- cubic ZrOS: G0W0 with spin-orbit coupling theoretical band gap 3.75 eV
- K2CuRhBr6 (Fm-3m): HSE theoretical band gap 1.02 eV
- GeSe, ultrathin sheet, in-plane ε_xx = ε_yy = +1%: GGA-PBE theoretical band gap 1.21 eV
- CsTaI6 (R-3): rev-vdW-DF2 theoretical band gap 0.94 eV
- BaNi2Ge2 (I4/mmm): r2SCAN+rVV10 theoretical band gap 0.00 eV
- V2As (Pmmn), non-spin-polarized: r²SCAN theoretical band gap 0.00 eV
- KCuS (P63/mmc): HSE theoretical band gap 1.73 eV
- tetragonal Mo5Si3: r²SCAN theoretical band gap 0.00 eV; vs experiment: band gap = 0 eV (metallic, no gap)